P-3m1 MgI2 (0001)/Fm-3m Mg2Sn (111) junction by r2SCAN+rVV10 with HSE06 band edges => VBO (MgI2 relative to Mg2Sn) -3.84 eV, CBO (MgI2 relative to Mg2Sn) 0.257 eV
monoclinic Ga2O3, Be_Ga–N_O pair by hybrid DFT (HSE06) (remark: Be_Ga–N_O(+4) has rearranged away from the named sites; Be_Ga–N_O(+4) may not be converged; the host may rearrange around Be_Ga–N_O(+4)) => total spin moment for q = +4 0 Bohr magnetons